Simulation summary

crystal	symmetry	theory	result
intermetallic Fe₂Co₃	I4/mmm	DFT-r2SCAN	one-dimensional rms displacement of Fe atoms at 0 K 0.037 angstrom; one-dimensional rms displacement of Co atoms at 0 K 0.037 angstrom
BH₄NO₈P₂Zn	P1̄	DFT-r2SCAN	one-dimensional rms displacement of N atoms at 0 K 0.080 angstrom; one-dimensional rms displacement of H atoms at 0 K 0.153 angstrom; one-dimensional rms displacement of Zn atoms at 0 K 0.045 angstrom; one-dimensional rms displacement of B atoms at 0 K 0.052 angstrom; one-dimensional rms displacement of P atoms at 0 K 0.042 angstrom; one-dimensional rms displacement of O atoms at 0 K 0.060 angstrom